[r²SCAN] indium orthoniobate (InNbO4) (space group Cmcm): lowest zone-center optical phonon frequency (negative if imaginary) = 111.4 cm-1, directionally averaged linear coefficient of thermal expansion (CTE) at 300 K = 4.739 ppm/°C, Grüneisen parameter at 300 K = 0.461, C_p at 300 K = 114.06 J/(mol K), standard entropy at 298.15 K = 123.54 J/(mol K)
[r2SCAN+rVV10] ZrSiTe (space group P4/nmm): S_vib at 50 K = 7.5 J/(mol K), S_vib at 100 K = 27.6 J/(mol K), S_vib at 200 K = 65.1 J/(mol K), S_vib at 298 K = 91.5 J/(mol K), S_vib at 600 K = 141.6 J/(mol K), S_vib at 1000 K = 179.4 J/(mol K)
[r2SCAN+rVV10] Hg3SbBr (space group R-3c): energy above the convex hull = 109 meV per atom, cohesive energy per atom = 1.40 eV per atom, electronic density of states at the Fermi level N(E_F) = 0.22 per eV per atom, γ_bare = 2.55 mJ/(mol K²), ρ = 8.36 g/cm3, ΔH_f (incl. SOC) = -0.083 eV per atom
[r²SCAN] Fe4Ga (space group I4/m): energy above the convex hull = 69 meV per atom, cohesive energy per atom = 4.34 eV per atom, electronic density of states at the Fermi level N(E_F) = 0.62 per eV per atom, γ_bare = 7.30 mJ/(mol K²), ρ = 7.98 g/cm3
[r²SCAN] Ba2Si3 (space group Cmcm): energy above the convex hull = 24 meV per atom, cohesive energy per atom = 4.09 eV per atom, electronic density of states at the Fermi level N(E_F) = 0.39 per eV per atom, γ_bare = 4.60 mJ/(mol K²), ρ = 4.33 g/cm3
[r²SCAN] MgNi15Al4 (space group P4/mmm): energy above the convex hull = 19 meV per atom, cohesive energy per atom = 4.64 eV per atom, electronic density of states at the Fermi level N(E_F) = 0.51 per eV per atom, γ_bare = 24.0 mJ/(mol K²), ρ = 7.57 g/cm3
[a learned potential, harmonic, at constant volume, without any electrons' part, on a structure that the potential relaxed and DFT didn't] Sr7Mg2Cd14SnAs16 (space group P-3m1), element: Sn: harmonic heat capacity at 298 K by a learned potential = 964 J/(mol K)
[r²SCAN] Y4ScZn5 (space group P4/mmm): energy above the convex hull = 6 meV per atom, cohesive energy per atom = 3.17 eV per atom, electronic density of states at the Fermi level N(E_F) = 0.90 per eV per atom, γ_bare = 21.1 mJ/(mol K²), ρ = 5.54 g/cm3
[r²SCAN] BaLaIn2 (space group P4/mmm): energy above the convex hull = 36 meV per atom, cohesive energy per atom = 3.28 eV per atom, electronic density of states at the Fermi level N(E_F) = 0.54 per eV per atom, γ_bare = 5.08 mJ/(mol K²), ρ = 6.04 g/cm3
[r²SCAN] Zr6Fe2In (space group Immm): energy above the convex hull = 136 meV per atom, cohesive energy per atom = 5.16 eV per atom, electronic density of states at the Fermi level N(E_F) = 0.88 per eV per atom, γ_bare = 18.72 mJ/(mol K²), ρ = 6.87 g/cm3
[PBEsol+DMFT] WRu2 (space group I41/amd), (001) slab, 17.6 Å film: γ = 6.423 mJ/(mol K²)
[r2SCAN, harmonic, at constant volume] WC-type vanadium(III) nitride (VN): harmonic heat capacity C_V at 298 K (r2SCAN) = 32.4 J/(mol K); vs expt.: VN (Fm-3m): heat capacity 38.02 J/(mol K) (298.15 K)